Computed values

According to DFT-r2SCAN, a (10-11) slab of Ba2AlNbO6 (barium aluminum niobate) in P6_3/mmc has a surface energy of 1.30 J/m2. According to DFT-r2SCAN, the (110) surface of Zn2SnGeN4 in Pmn21 (ending in GeN over ZnN) has a surface energy of 1.61 J/m2. According to DFT-PBEsol, the (01-12) surface of TlAu3S2 in P-3m1 has a surface energy of 0.17 J/m2. At the PET-OMat-S (machine-learned potential) level, the (100) Rb2CuAuCl6 surface in I4/mmm (t_film = 3.5 Å) shows a surface energy of 0.10 J/m2. According to DFT-r2SCAN, the (001) surface of Co2P in P-6 has a surface energy of 2.01 J/m2. According to r²SCAN+rVV10, the (010) Ca2YGaTe5 surface in Cmc2_1 (outermost layer Te, subsurface Te) has a surface energy of 0.39 J/m2. According to DFT-r2SCAN, the (100) NbRu5 surface in Cmmm (t_film = 3.8 Å) has a surface energy of 2.95 J/m2. According to DFT-r2SCAN, the (10-10) Cs4Tl2O surface in R-3m has a surface energy of 0.18 J/m2.